Computed values

## scrutinyite (PbO2)
HSE06+D3 results
cell volume V: 158.2 Å³
number of atoms in the cell: 12

## LuCuSSe [P3m1]
PET-OMat-S+D3(BJ) (machine-learned potential) results
volume of the conventional unit cell: 81.67 Å³
number of formula units Z: 1

## SnSi2Ge3C6 [Cm]
PBEsol results
cell volume (Z = 2): 289.5 Å³

## InBr [Cmcm]
AM05 results
cell volume (8 atoms): 253.2 Å³

## ZnIn2SiO6 [P4/mmm]
PBEsol results
cell volume V (Z = 1): 102.1 Å³

## Nd3HO4 [Pmma]
r2SCAN results
volume of the unit cell (16 atoms): 233.1 Å³

## NaScO2 [R3m]
HSE06 results
unit cell volume (hexagonal axes, Z = 3): 143.9 Å³
volume per atom: 11.99 Å³

## Sc2Rh5Sn [Pbam]
r2SCAN results
unit cell volume (Z = 2): 249.3 Å³

## Li2PtH6 [Fm-3m]
PET-OMat-S (machine-learned potential) results
volume of the unit cell: 300.3 Å³
number of formula units Z: 4

## Zr4N [Cmmm]
SCAN+rVV10 results
unit cell volume (10 atoms): 194.0 Å³

## Gd3Y2Pt2Pb [C2/m]
r2SCAN results
unit cell volume: 848.0 Å³
number of formula units Z: 4
volume per atom: 26.50 Å³

## La2IrPd [Amm2]
PET-OMat-S (machine-learned potential) results
conventional cell volume: 199.2 Å³
number of atoms in the cell: 8
volume per atom: 24.90 Å³

## InS [Fm-3m]
SCAN results
volume of the conventional unit cell: 177.4 Å³
number of atoms in the cell: 8

## BiSb3Se2Te2S2 [Cm]
PET-OMAD-S+D3(BJ) (machine-learned potential) results
cell volume (20 atoms): 528.6 Å³

## CuMg3SbF5 [Pmn21]
r2SCAN+rVV10 results
cell volume: 520.4 Å³
number of formula units Z: 4
volume per atom: 13.01 Å³

## TiNb2Al9 [Fmmm]
r2SCAN results
unit cell volume: 755.4 Å³
number of atoms in the cell: 48

## AgGaSiS4 [I-4]
r2SCAN results
conventional cell volume (Z = 2): 301.4 Å³

## PdTa2O6 [P42/mnm]
PBEsol results
cell volume (Z = 2): 213.5 Å³

## In2GaNSb2 [P3m1]
PET-MAD-S 1.6 (machine-learned potential) results
cell volume (Z = 1): 155.1 Å³

## Ga3AlPSb3 [R3m]
r2SCAN+D3(BJ)-ATM results
unit-cell volume (hexagonal axes, 24 atoms): 635.1 Å³

## 4H-SiC
non-SCC DFTB (tight binding) results
volume of the unit cell (8 atoms): 84.37 Å³

## MgSn2As2 [C2/m]
r2SCAN results
unit cell volume: 241.3 Å³
number of atoms in the cell: 10

## NbCuSi2 [P4/nmm]
r2SCAN results
unit-cell volume: 111.7 Å³
number of formula units Z: 2

## SrSnO2 [Pmmn]
r2SCAN+rVV10 results
unit cell volume: 164.1 Å³
number of formula units Z: 2

## Zr2AuCu [Cmmm]
r2SCAN results
volume of the conventional unit cell: 147.9 Å³
number of formula units Z: 2

## Zr2PtSb4 [P21/m]
r2SCAN+rVV10 results
unit-cell volume: 635.6 Å³
number of atoms in the cell: 28

## AgVO3 [Cmmm]
PBE results
volume of the conventional unit cell: 2314 Å³
number of formula units Z: 8

## Mg6ZnO7 [R-3m]
r2SCAN results
cell volume (hexagonal axes, Z = 3): 392.9 Å³

## La3Ga5SnO14 [P321]
PBEsol results
unit-cell volume: 303.7 Å³
number of atoms in the cell: 23

## Fe3NiS6 [R-3]
N12 results
remark: doubtful
cell volume (hexagonal axes): 419.5 Å³
number of atoms in the cell: 30
volume per atom: 13.98 Å³

## Cu2GaAlO4 [P-3m1]
PBEsol results
unit cell volume (8 atoms): 83.46 Å³
volume per atom: 10.43 Å³

## HfPd5Zn [P4/mmm]
PBEsol results
volume of the conventional unit cell: 110.2 Å³
number of atoms in the cell: 7